First-principles data

Task: estimate the DFT (PBEsol) result for tetragonal Ta2Be (I4/mcm).
Answer: cell volume V (12 atoms) 173.6 Å³

Task: estimate the DFT (r2SCAN) result for SrRu2TiO6 (P4/mmm).
Answer: conventional cell volume 116.3 Å³ and number of atoms in the cell 10